formula	space group	functional	remark	magnetic moment [μB/formula unit]
Sr<sub>2</sub>TiRuO<sub>6</sub>	I4/m	DFT (PBE)	-	2.00
Cu2Se3	P21/m	r²SCAN+rVV10	-	0.00
Li<sub>2</sub>Hf<sub>3</sub>O<sub>7</sub>	P2<sub>1</sub>/m	HSE06 hybrid DFT	-	0.00
Sc2Pb	P63/mmc	r2SCAN meta-GGA	-	1.9
RuCrAs<sub>2</sub>	Pmc2<sub>1</sub>	r2SCAN meta-GGA	another spin order may be lower	2.98
RbCdAs	P4/nmm	r²SCAN+rVV10	-	0.00
MgTiVB6	P-6m2	DFT (PBE)	-	0.00
CrNi<sub>3</sub>	R-3m	LDA (VWN)	-	0.00
Mn<sub>2</sub>SiGe	P2<sub>1</sub>	DFT-LDA	-	1.78
Fe<sub>2</sub>Pt<sub>2</sub>Pd<sub>5</sub>	C2/m	vdW-DF	-	8.12
Cu3Pa7O19	P63/m	r²SCAN+U	-	0.00
CuHfF2	P-4	r2SCAN meta-GGA	the magnetic order is undecided	0.09
Sc3MoIr2Si3	Amm2	r2SCAN meta-GGA	-	0.00
Hf2Ru5Ga2	P3m1	r2SCAN meta-GGA	the magnetic order is undecided	0.00
dicopper trioxide	I-4m2	r2SCAN meta-GGA	the magnetic order is undecided	0.00
Zn2Sn2Sb3As	C2	r²SCAN+rVV10	-	0.00
FeScO<sub>2</sub>	R-3m	r²SCAN+U	-	3.0
tetragonal Mn2Sb	P4/nmm	LAK	not the ground state	7.66
CuGa<sub>14</sub>AlO<sub>24</sub>	P1	r2SCAN meta-GGA	the magnetic order is undecided	2.0
MgFeF<sub>6</sub>	R-3	BLYP	another spin order may be lower	3.03
ZrTiTe<sub>4</sub>	P2/m	r²SCAN+rVV10	-	0.00
Bi<sub>2</sub>FeNiO<sub>6</sub>	R3	r2SCAN meta-GGA	other calculations of this phase find no net moment	2.0
hexagonal lutetium manganite	P6<sub>3</sub>cm	revPBE	-	1.33
Th<sub>2</sub>Zr<sub>3</sub>Si<sub>4</sub>	P4<sub>1</sub>2<sub>1</sub>2	r2SCAN meta-GGA	-	0.00
MnVTe<sub>3</sub>	R-3	r²SCAN+rVV10	-	6.0
MoPd<sub>5</sub>Ag<sub>2</sub>	I4/mmm	r2SCAN meta-GGA	-	0.00
InNbBr<sub>6</sub>	P312	r²SCAN+rVV10	-	0.00
Cr<sub>4</sub>BeB<sub>4</sub>	Immm	DFT (PBE)	-	0.00
aluminum monoxycarbide	Pmc2<sub>1</sub>	r2SCAN meta-GGA	-	0.00
RbTl<sub>4</sub>Cl<sub>5</sub>	Cmcm	r²SCAN+rVV10	-	0.00
Y<sub>2</sub>MnS<sub>4</sub>	Fd-3m	DFT (PBEsol)	other calculations of this phase find no net moment	5.00
Ca2Fe2O5	Pnma	DFT (PBE)	in its own antiferromagnetic order	0.00